Within HSE06, tetragonal Be2PtS3 in P-4m2 is found to have an enthalpy of formation of -1.00 eV per atom.
Fe4Ti2O9 in P1 was studied in r2SCAN+U, where its net magnetization equals 0.37 T.